Computed values

compound, symmetry, method, unit cell volume [Å³], number of formula units Z
Sn4SeTe3, "Pmmm, No. 47", vdW-DF3-opt2, 247.0, 1